Calculated properties

Calculations on InPO4 [No. 20] with r2SCAN yield a splitting of the top two valence bands of 0.00 eV.
Calculations on RbInAl2Br8 [R-3] with r2SCAN+rVV10 yield a splitting of the top two valence bands of 0.76 eV.
Calculations on Cs2CeAg2Te4 [No. 12] with r2SCAN+rVV10 yield a splitting of the top two valence bands of 0.26 eV.
Calculations on NaPbVO5 [No. 15] with r2SCAN yield a splitting of the top two valence bands of 0.12 eV.
With r2SCAN, we obtain for Rb2CeU3O12 [R-3m] a splitting of the top two valence bands of 0.01 eV.
Calculations on hafnon (HfSiO4) with r2SCAN yield a splitting of the top two valence bands of 0.18 eV.
With r2SCAN+rVV10, we obtain for Tl3Pb2NbS6 [No. 12] a splitting of the top two valence bands of 0.42 eV.
With r2SCAN+rVV10, we obtain for PaOSBr [No. 160] a splitting of the top two valence bands of 0.00 eV.
Calculations on Zn4BeS5 [No. 119] with r2SCAN yield a splitting of the top two valence bands of 0.00 eV.
Calculations on LuCuOS [No. 129] with r2SCAN yield a splitting of the top two valence bands of 0.00 eV.
With r2SCAN+rVV10, we obtain for Cs4Au6S5 [P31m] a splitting of the top two valence bands of 0.00 eV.
With r2SCAN+rVV10, we obtain for C6H6NBr [No. 11] a splitting of the top two valence bands of 0.10 eV.
With r2SCAN+rVV10, we obtain for C5H5Cl2N3 [No. 45] a splitting of the top two valence bands of 0.02 eV.
With r2SCAN+rVV10, we obtain for Hg3Sb2Br2 [No. 2] a splitting of the top two valence bands of 1.20 eV.
Calculations on RbTl2ClF2 [No. 11] with r2SCAN+rVV10 yield a splitting of the top two valence bands of 0.40 eV.
Calculations on CuPO4 [No. 62] with r2SCAN yield a splitting of the top two valence bands of 0.00 eV.